We ran DFT-r2SCAN on HfW3 (Immm) and found that its charge-current spin polarization Pj (majority spin positive) is 0.00 %, its minimum plasma energy ħω_p over all directions is 4.90 eV, its maximum plasma frequency over all directions is 6.21 eV, its ρλ is 9.6 10⁻¹⁶ Ω m², its ρ × λ (best axis) is 8.3 10⁻¹⁶ Ω m² and its resistivity scaling figure of merit ρ0 × λ (worst axis) is 12.2 10⁻¹⁶ Ω m². When Pt2Mo-type MoNi2 is calculated with DFT-r2SCAN, the charge-current spin polarization Pj (majority spin positive) is 0.00 %, the minimum plasma energy ħω_p over all directions is 4.08 eV, the maximum plasma frequency over all directions is 6.95 eV, the ρλ is 8.3 10⁻¹⁶ Ω m², the ρ × λ (best axis) is 5.6 10⁻¹⁶ Ω m² and the resistivity scaling figure of merit ρ0 × λ (worst axis) is 12.9 10⁻¹⁶ Ω m².